Crystal; Symmetry; Method; High-frequency dielectric constant ε∞; ε_ionic; n; Optical anisotropy Δn; Electronic zero-frequency reflectivity R(0); Electronic polarizability [Å³ per formula unit]
Cs2AgInCl6 double perovskite; Fm-3m; r2SCAN and r2SCAN+rVV10; 3.44; 4.42; 1.85; 0.000; 0.090; 30.3
monoclinic Ag₂Y₂SeS₃; Cm, #8; r2SCAN; 7.17; 9.81; 2.68; 0.133; 0.208; 29.0